Computed values

Calculations on Hf3Nb3CoSb2 (space group P-62m) with DFT (LDA) yield a cell volume of 164.9 Å³ and a number of formula units Z of 1.
Calculations on ThVO4Br (space group C2/m) with r2SCAN+rVV10 yield a cell volume of 495.9 Å³ and a number of formula units Z of 4.
With rigid-ion Morse (force field), we obtain for Mg3ZnO4 (space group R3m) a cell volume (hexagonal axes) of 455.0 Å³ and a number of formula units Z of 6.
Calculations on KRhHCl6 (space group P1) with r2SCAN+rVV10 yield a cell volume of 213.7 Å³ and a number of formula units Z of 1.
Calculations on Li3Au (space group Fm-3m) with revTPSS yield a cell volume of 244.6 Å³ and a number of formula units Z of 4.
With SevenNet-l3i5 (machine-learned potential), we obtain for NiMnV2O7 (space group C2) a cell volume of 280.5 Å³ and a number of formula units Z of 2.
Calculations on ordered Sr0.2Ca0.8Te (space group I4/mmm) with r2SCAN+rVV10 yield a cell volume (20 atoms) of 661.0 Å³.
Calculations on Sr3Lu2O5Te (space group P4/mmm) with DFT (PBEsol) yield a cell volume (Z = 1) of 203.6 Å³.
Calculations on Ta4BC (space group P4/mbm) with r2SCAN+rVV10 yield a cell volume of 315.5 Å³ and a number of atoms in the cell of 24.
Calculations on BiSb5Te9 (space group Cm) with r2SCAN+D3(BJ) yield a cell volume of 993.4 Å³ and a number of formula units Z of 2.
With rev-vdW-DF2, we obtain for Pb4SSeTe2 (space group Pm) a cell volume of 253.3 Å³ and a number of formula units Z of 1.
With SOGGA, we obtain for ZrAgZnIn (space group Cmm2) a cell volume (Z = 2) of 144.7 Å³.
Calculations on FeGe2SeTe2 (space group P3m1) with DFT (r2SCAN) (remark: not the ground state) yield a cell volume (Z = 1) of 141.9 Å³.
Calculations on rock-salt tin arsenide with DFT (r2SCAN) yield a cell volume of 190.1 Å³ and a number of atoms in the cell of 8.
With DFT (PBEsol), we obtain for niobium(V) oxide (space group P2/m) a cell volume (7 atoms) of 95.97 Å³.
With PET-OMAD-S (machine-learned potential), we obtain for AgCuAs2S2 (space group Pmn21) a cell volume of 248.6 Å³ and a number of atoms in the cell of 12.
Calculations on Li2CaSnS4 (space group I-42m) with DFT (r2SCAN) yield a cell volume (16 atoms) of 344.6 Å³.
Calculations on CuGaSeTe (space group I212121) with DFT (r2SCAN) yield a cell volume (16 atoms) of 392.4 Å³ and a volume per atom of 24.53 Å³.
Calculations on YHgIn (space group P-62m) with DFT (r2SCAN) yield a cell volume (Z = 3) of 221.4 Å³.
With rev-vdW-DF2, we obtain for CuSe3Br (space group Pmna) a cell volume (20 atoms) of 499.8 Å³.
Calculations on AlBAs2 (space group R3m) with PET-MAD-S 1.6+D3(BJ) (machine-learned potential) yield a cell volume (hexagonal axes) of 216.2 Å³, a number of atoms in the cell of 12 and a volume per atom of 18.01 Å³.
Calculations on Sc3Cu2Cd (space group P4/mmm) with PET-OMAD-S (machine-learned potential) yield a cell volume (6 atoms) of 108.3 Å³.
With DFT (PBEsol), we obtain for Fe5Co6Si (space group Immm) a cell volume of 260.5 Å³ and a number of atoms in the cell of 24.
With DFT (PBEsol), we obtain for TiRhAs (space group F-43m) a cell volume (Z = 4) of 198.0 Å³.
Calculations on CoNiAl2 (space group P2/m) with DFT (PBEsol) yield a cell volume of 48.52 Å³ and a number of formula units Z of 1.
With DFT (r2SCAN), we obtain for SrPd2Ga (space group Pmmn) a cell volume (8 atoms) of 175.4 Å³.
With DFT (r2SCAN), we obtain for CaTiO2S (space group P4/mmm) a cell volume of 73.81 Å³ and a number of formula units Z of 1.
With DFT (r2SCAN), we obtain for CaZnGaSiP (space group P3m1) a cell volume (5 atoms) of 100.1 Å³.
With r2SCAN+rVV10, we obtain for Hg2InSe3I (space group P21) a cell volume (14 atoms) of 428.5 Å³.
Calculations on α-tin(II) sulfide (space group Pnma) with optB88-vdW yield a cell volume of 202.8 Å³, a number of formula units Z of 4 and a volume per atom of 25.35 Å³.
Calculations on In6Sb3Te2Se (space group C2/m) with DFT (r2SCAN) yield a cell volume (Z = 2) of 676.3 Å³.
With r2SCAN+rVV10, we obtain for bismuth telluride chloride (space group Pmmn) a cell volume (6 atoms) of 204.2 Å³.